Calculated properties

- Ga2TeSe2 (Cc), electrons: HSE06 + SOC highest power factor over relaxation time (with a coefficient of at least 100 microvolt per K, 300 K) 5.0 ×10¹⁰ W/(m K² s)